At the r2SCAN meta-GGA level, Ca1 O6 Pd1 Se1 (P312, no. 149) shows a unit cell volume of 108.7 Å³, a number of atoms in the cell of 9 and a volume per atom of 12.08 Å³. According to r²SCAN+U, Ni2Rh2O5 (R-3m) has a unit cell volume (hexagonal axes) of 279.2 Å³, a number of atoms in the cell of 27 and a volume per atom of 10.34 Å³. At the r2SCAN meta-GGA level, Au2 La1 Zn1 (Cmcm, no. 63) shows a unit cell volume of 354.4 Å³ and a number of atoms in the cell of 16. At the DFT-LDA level, L12-ordered Fe$_3$Pt (remark: doubtful) shows a unit cell volume (Z = 1) of 46.35 Å³.